Compound & Symmetry & Theory & Electrons' distance to the next band at their edge [eV] & Holes' least distance to the next band, among the states near their edge [eV] & Hole mass in the lightest direction [mₑ] & Hole mass in the heaviest direction [mₑ] & Distance from the holes' edge to the other spin's [eV] & Holes' distance to the next band at their edge [eV] \\
\hline
Ag2CdGeS4 & Pmn21 & r2SCAN+rVV10 & 1.23 & 0.01 & 0.39 & 2.26 & 0.00 & 0.05 \\